{"compound": "Sn6SSeTe4", "space_group": "P3m1", "method": "LDA", "volume of the unit cell (Z = 1) [Å³]": 340.3}